{"compound": "Ca6RhSb2", "space_group": "#189", "method": "r²SCAN+rVV10", "energy above hull [meV/atom]": 38, "cohesive energy [eV/atom]": 3.54, "states at Fermi level [per eV per atom]": 0.30, "unenhanced Sommerfeld coefficient [mJ/(mol K²)]": 6.39, "density [g/cm³]": 3.73, "formation energy with spin-orbit coupling [eV/atom]": -0.789}
{"compound": "GdHgLiPb", "space_group": "#216", "method": "DFT (r2SCAN)", "energy above hull [meV/atom]": 13, "cohesive energy [eV/atom]": 2.73, "states at Fermi level [per eV per atom]": 0.17, "unenhanced Sommerfeld coefficient [mJ/(mol K²)]": 1.60, "density [g/cm³]": 9.70, "formation energy with spin-orbit coupling [eV/atom]": -0.550}
{"compound": "molybdenum oxytrifluoride (MoOF3)", "space_group": "#8", "method": "r²SCAN+U+rVV10", "isochoric heat capacity (50 K) [J/(mol K)]": 18.0, "isochoric heat capacity (100 K) [J/(mol K)]": 47.0, "isochoric heat capacity (200 K) [J/(mol K)]": 81.0, "isochoric heat capacity (298 K) [J/(mol K)]": 97.5, "isochoric heat capacity (600 K) [J/(mol K)]": 116.0, "isochoric heat capacity (1000 K) [J/(mol K)]": 121.0}
{"compound": "Ga6SnSr12", "space_group": "#204", "method": "DFT (r2SCAN)", "energy above hull [meV/atom]": 79, "cohesive energy [eV/atom]": 2.57, "states at Fermi level [per eV per atom]": 0.76, "unenhanced Sommerfeld coefficient [mJ/(mol K²)]": 34.2, "density [g/cm³]": 3.79, "formation energy with spin-orbit coupling [eV/atom]": -0.366}
{"compound": "PSeTi", "space_group": "#71", "method": "DFT (r2SCAN)", "energy above hull [meV/atom]": 41, "cohesive energy [eV/atom]": 4.58, "states at Fermi level [per eV per atom]": 0.14, "unenhanced Sommerfeld coefficient [mJ/(mol K²)]": 0.99, "density [g/cm³]": 5.25}
{"compound": "keutschite (AgAsCu2S4)", "method": "r²SCAN, harmonic, at constant volume", "harmonic heat capacity at 298 K by r2SCAN [J/(mol K)]": 183.2}
{"compound": "Rb2Tl2Te3", "space_group": "C2/m", "method": "r²SCAN+rVV10", "energy above hull [meV/atom]": 59, "cohesive energy [eV/atom]": 2.66, "states at Fermi level [per eV per atom]": 0.02, "unenhanced Sommerfeld coefficient [mJ/(mol K²)]": 0.35, "density [g/cm³]": 5.30, "formation energy with spin-orbit coupling [eV/atom]": -0.665}
{"compound": "TiMgGa", "space_group": "P63/mmc", "method": "PBEsol+DMFT", "electronic heat capacity coefficient γ [mJ/(mol K²)]": 4.761}
{"compound": "NiRhSr6", "space_group": "#12", "method": "r²SCAN+rVV10", "energy above hull [meV/atom]": 75, "cohesive energy [eV/atom]": 2.84, "states at Fermi level [per eV per atom]": 0.55, "unenhanced Sommerfeld coefficient [mJ/(mol K²)]": 10.40, "density [g/cm³]": 3.51}
{"compound": "Ir2RhTa", "space_group": "#123", "method": "DFT (r2SCAN)", "energy above hull [meV/atom]": 0.0, "cohesive energy [eV/atom]": 7.64, "states at Fermi level [per eV per atom]": 0.34, "unenhanced Sommerfeld coefficient [mJ/(mol K²)]": 3.20, "density [g/cm³]": 18.9, "formation energy with spin-orbit coupling [eV/atom]": -0.726}
{"compound": "monoclinic silicon pyrophosphate (SiP2O7)", "space_group": "#14", "method": "DFT (r2SCAN)", "isochoric heat capacity (50 K) [J/(mol K)]": 10, "isochoric heat capacity (100 K) [J/(mol K)]": 39, "isochoric heat capacity (200 K) [J/(mol K)]": 100, "isochoric heat capacity (298 K) [J/(mol K)]": 143, "isochoric heat capacity (600 K) [J/(mol K)]": 206, "isochoric heat capacity (1000 K) [J/(mol K)]": 231}
{"compound": "CoGe4Pd", "space_group": "#166", "method": "DFT (r2SCAN)", "energy above hull [meV/atom]": 101, "cohesive energy [eV/atom]": 4.13, "states at Fermi level [per eV per atom]": 0.31, "unenhanced Sommerfeld coefficient [mJ/(mol K²)]": 4.44, "density [g/cm³]": 7.75}